Calculated properties

TDDFT on the F centre (PBE0, in an embedded cluster) predicts that Rb4OI2 in I4/mmm has an average TD-DFT excitation energy of the F-center absorption band of 1.84 eV, a photon energy hν of the lowest F-centre band component (TDDFT) of 1.78 eV and a splitting of the F-center band components at the TD-DFT level of 0.18 eV.